According to HSE, AgGa2Si2AsP4 (space group C2) (temperature: 300, grain: 50) has a lattice thermal cond. κ$_{latt}$ ∥ c (T = 300 K, HSE06, Boltzmann eq.) of 12.98 W/(m K) and a fraction of bulk lattice thermal conductivity retained at a grain size of 50 nm at room temperature (HSE06) of 23 %. According to HSE, Be2GeS4 (space group I-42m) (temperature: 300, grain: 20) has a lattice thermal cond. κ$_{latt}$ ∥ c (T = 300 K, HSE06, Boltzmann eq.) of 33.49 W/(m K).